First-principles data

When a sheet of orthorhombic CuGeO3 [Pmma] (2 layers) is calculated with rVV10 (remark: not the ground state), the cleavage energy E_cl is 0.74 J/m².